Computed values

## C5H16ClN2O4PPd (space group P-1, no. 2)
r²SCAN+rVV10 shifted to the HSE06 gap results
refractive index at 589 nm (nearly perpendicular to the bc plane): 1.62
refractive index at 589 nm (at 41° from b): 1.67
refractive index at 589 nm (at 49° from c): 1.72

## C17H15NO4 (space group P1, no. 1)
r²SCAN+rVV10 shifted to the HSE06 gap results
refractive index at 589 nm (at 37° from c): 1.58
refractive index at 589 nm (at 28° from a): 1.98
refractive index at 589 nm (at 46° from b): 2.05

## YMgTiS4 (space group Imma)
r²SCAN shifted to the HSE06 gap results
refractive index at 589 nm (along a): 3.32
refractive index at 589 nm (along b): 2.65
refractive index at 589 nm (along c): 2.84

## Cu2MgSnTe4 (space group I-4)
r²SCAN+rVV10 shifted to the HSE06 gap results
refractive index at 589 nm (across c): 2.76
refractive index at 589 nm (along c): 2.71

## Li4MnCl6F (space group I-4m2, no. 119)
r²SCAN+U shifted to the HSE06 gap results
refractive index at 589 nm (across c): 1.63
refractive index at 589 nm (along c): 1.24

## C6H12N2O4Pd (space group P-1)
r²SCAN+rVV10 shifted to the HSE06 gap results
refractive index at 589 nm (at 41° from a): 1.63
refractive index at 589 nm (along c): 1.75
refractive index at 589 nm (at 39° from b): 1.86

## Ag3ReBr7 (space group Cm, no. 8)
r²SCAN+rVV10 shifted to the HSE06 gap results
refractive index at 589 nm (at 22° from c): 2.37
refractive index at 589 nm (at 56° from b): 2.41
refractive index at 589 nm (at 37° from b): 2.42

## CsAgZnSe2 (space group Cmme)
r²SCAN+rVV10 shifted to the HSE06 gap results
refractive index at 589 nm (along a): 2.49
refractive index at 589 nm (along b): 2.36
refractive index at 589 nm (along c): 2.48